First-principles data

Task: estimate the SevenNet-0+D3(BJ) (machine-learned potential) result for monoclinic GaAlBP₃ (space group #6).
Answer: volume of the conventional unit cell (12 atoms) 203.2 Å³

Q: What does GGA-PBE give for LiIr (space group Pm-3m)?
A: The volume of the conventional unit cell (2 atoms) is 24.24 Å³.